Simulation summary

We ran r²SCAN on rock-salt KCl in Fm-3m and found that its cell volume V (Z = 4) is 248.8 Å³.
We ran GFN1-xTB (tight binding) on Mo<sub>2</sub>S<sub>3</sub>Se in P3m1 (remark: doubtful: it relaxed to a cell whose proportions differ from the given one's by over 8%) and found that its unit-cell volume (6 atoms) is 110.7 Å³.
We ran PET-OMat-S (machine-learned potential) on γ-CuTi-type AgTi and found that its unit cell volume is 69.93 Å³ and its number of formula units Z is 2.
When TiZr2SnS8 in C2/m is calculated with GGA-PBEsol, the conventional cell volume is 529.0 Å³ and the number of formula units Z is 2.